At the GFN1-xTB (tight binding) level, zinc-blende InP [F-43m] shows a volume of the unit cell of 213.3 Å³ and a number of formula units Z of 4.
According to LDA, Cd1 Mg5 Se6 [P3m1] has a conventional cell volume of 307.3 Å³ and a number of atoms in the cell of 12.
According to BLYP, NaAsSe2 [Pbca] has a unit-cell volume (Z = 16) of 1969 Å³ and a volume per atom of 30.77 Å³.
According to r2SCAN, Ba2 O8 Si3 [P2$_{1}$] has a conventional cell volume (52 atoms) of 817.4 Å³.
At the PBE level, monoclinic TlGaSe$_{2}$ (remark: it relaxed far from the starting structure) shows a volume of the conventional unit cell of 1923 Å³ and a number of atoms in the cell of 64.
At the r²SCAN+rVV10 level, Al1 Cs1 Sb4 [Pnma] shows a cell volume of 857.0 Å³ and a number of atoms in the cell of 24.
According to PET-OMat-S (machine-learned potential), C4 Ti1 W3 [Pmm2] has a conventional cell volume (Z = 1) of 84.26 Å³.
At the r²SCAN+rVV10 level, C1 N3 Nb4 Ru4 [P$\bar{1}$] shows a unit-cell volume (Z = 2) of 287.0 Å³.